Task: estimate the r2SCAN result for CoIn4 [Im-3m].
Answer: volume-specific absorption cross-section σ_abs/V of a small sphere in H₂O (400–700 nm) 14 μm²/μm³ and volume-specific absorption cross-section σ_abs/V of a small sphere in H₂O (700–1350 nm) 6.2 μm²/μm³

Q: What does r²SCAN + SOC give for hole-type charge carriers in ZnSe (zinc selenide) [Fm-3m] (remark: The undoped crystal's own electrons and holes change the coefficient by 10 μV/K or more up to 10²¹ per cm³ at 300 K, up to 10²¹ at 600 K and up to 10²¹ at 900 K, and the second set's often at heavier doping and lower temperature too. Those values hang on the overlap, and on giving electrons and holes the same relaxation time. r2SCAN can close a real gap. HSE06 gives these bands no gap)?
A: The Seebeck coefficient (1e+18 cm⁻³ doping, 300 K) is 41 μV K⁻¹, the Seebeck coefficient (1e+19 cm⁻³ doping, 300 K) is 41 μV K⁻¹, the Seebeck coefficient (1e+20 cm⁻³ doping, 300 K) is 43 μV K⁻¹ and the Seebeck coefficient (1e+21 cm⁻³ doping, 300 K) is 50 μV K⁻¹.

Task: estimate the r2SCAN result for Ta2AuAl3 [P6_3/mmc].
Answer: Vzz at the Ta nucleus -14.4 ×10²¹ V/m², quadrupole asymmetry parameter for tantalum 0.00, size of the Ta NMR quadrupolar coupling CQ 1101 MHz, highest-frequency Ta NQR line 236 MHz and Vzz at the Al nucleus 0.14 ×10²¹ V/m²

Task: estimate the HSE06 result for a (001)-oriented SrTm2O4 surface [Pnma] (outermost layer O, subsurface O and Sr, from the bulk band edges) (remark: 4f levels left out).
Answer: surface EA 0.92 eV

Q: What does r²SCAN+rVV10 give for Cd2SnAs4 [Pnma]?
A: The root-mean-square displacement of Cd along one axis at 0 K is 0.047 Å, the root-mean-square displacement of Sn along one axis at 0 K is 0.040 Å and the root-mean-square displacement of As along one axis at 0 K is 0.044 Å.

Q: What does r2SCAN give for MoAlP [I4mm]?
A: The NN Mo–P separation is 2.52 Å and the NN Mo–Al separation is 2.60 Å.

Task: estimate the r2SCAN result for Ta5Fe [C2/m].
Answer: bulk modulus 193 GPa

Task: estimate the r²SCAN with HSE06 band edges result for a vacancy on the Ca sublattice in LiCa7Ge3H3 [Pnma] (8d site (0.09, 0.11, 0.94), growth conditions most favorable to the defect) (remark: further charges may be stable).
Answer: formation energy in the -1 charge state with the Fermi level at the valence band maximum 2.08 eV and formation energy in the -2 charge state with the Fermi level at the valence band maximum 2.32 eV

Task: estimate the r2SCAN result for Sc4Ag2ZnAl [R-3m].
Answer: bulk modulus 85 GPa

Q: What does r²SCAN + SOC give for K2NaIBr6 [P-1]?
A: The Eg (r2SCAN+SOC) is 1.77 eV.

Q: What does r²SCAN+D3(BJ) give for Sc2PdSi2 [P4/mbm]?
A: The atomic volume is 16.6 Å³ per atom.

Q: What does r2SCAN give for SmCoC2 [Amm2]?
A: The plasma frequency is 2.05 eV, the square root of the mean-square Fermi velocity is 2.51 ×10⁵ m/s, the bulk resistivity × electron mean free path is 30.9 ×10⁻¹⁶ Ω m², the minimum plasma energy ħω_p is 1.99 eV, the maximum Drude plasma frequency is 2.15 eV and the ρ × λ (best axis) is 25.8 ×10⁻¹⁶ Ω m².

Task: estimate the r2SCAN result for SrIn6Sn [Cmmm].
Answer: Sr 4d partial density of states at the Fermi level per eV per Sr atom 0.42, In 5s partial density of states at the Fermi level per eV per In atom 0.10, In 5p partial density of states at the Fermi level per eV per In atom 0.36, Sn 5s partial density of states at the Fermi level per eV per Sn atom 0.078 and Sn 5p partial density of states at the Fermi level per eV per Sn atom 0.43

Task: estimate the r²SCAN + SOC result for LaCo2Zn5 [Immm].
Answer: Co orbital moment for magnetization along the a axis 0.070 μB and orbital moment of Co for c-axis magnetisation 0.073 μB

Task: estimate the r2SCAN result for Zr2VZn [P4/mmm].
Answer: Vzz at the Zr nucleus 0.03 ×10²¹ V/m², Vzz at the V nucleus 2.09 ×10²¹ V/m², quadrupole asymmetry parameter for vanadium 0.00, size of the V NMR quadrupolar coupling CQ 2.63 MHz, highest-frequency V NQR line 0.563 MHz and Vzz at the Zn nucleus -0.58 ×10²¹ V/m²

Task: estimate the r²SCAN+rVV10 result for NaSrInCl6 [P-31c].
Answer: conduction-band density-of-states effective mass 0.78 mₑ, conduction band effective density of states Nc at 300 K 1.7e+19 cm^-3, energy separation between the two lowest conduction bands 0.31 eV, mh* 3.7 mₑ, hole DOS mass mdh 7.2 mₑ and valence-band effective DOS at 300 K 4.8e+20 cm^-3

Task: estimate the r²SCAN+rVV10 result for KPuSn2Br8 [P2/m].
Answer: CBM effective mass 11.00 mₑ

Q: What does r²SCAN+U give for NaNpF6 [Fm-3m]?
A: The μ0M is 0.14 T.

Q: What does r2SCAN give for Mg3CoPt12 [P4/mmm]?
A: The net magnetization is 0.00 μB/atom.

Q: What does r2SCAN give for Rb2AgRhH6 [P-3m1] ((0001) plane strained biaxially by -4.5%)?
A: The lattice strain perpendicular to the (0001) planes is 0.134 %.

Q: What does r2SCAN give for stibiotantalite (TaSbO4)?
A: The ΔHf is -2.42 eV per atom.

Task: estimate the r2SCAN result for HfCoC [P-62m].
Answer: logarithmic derivative of the magnetic moment with respect to volume 1.24 and bulk modulus B 250 GPa

Task: estimate the r²SCAN + SOC result for SrB2O4 (strontium metaborate) [P2_1/c].
Answer: VB spin splitting 0.00 meV, linear-in-k valence-band spin-splitting parameter 0.00 eV Å, magnitude of the conduction-band spin splitting 0.00 meV and SOC-induced spin-splitting parameter α (conduction band) 0.00 eV Å

Q: What does r2SCAN give for ScPd4Sb [C2/m]?
A: The Im ε_inter at ħω = 0.5 eV is 44, the Im ε_inter at ħω = 0.75 eV is 26, the Im ε_inter at ħω = 1 eV is 21, the Im ε_inter at ħω = 1.25 eV is 20, the Im ε_inter at ħω = 1.5 eV is 18 and the Im ε_inter at ħω = 2 eV is 16.